DFT results

Tl3InZr2O10 in Pmn21 by r²SCAN (remark: no self-trapped carrier was found) → electron self-trapping energy 0.00 eV
Tl₂UO₆ in P321 by r²SCAN → electron self-trapping energy 0.03 eV, depth of the self-trapped electron's level 0.60 eV
Ra2ZrS4 in I4/mmm by r²SCAN (remark: no self-trapped carrier was found) → electron self-trapping energy 0.00 eV, self-trapping energy of an electron on a metal or metalloid 0.00 eV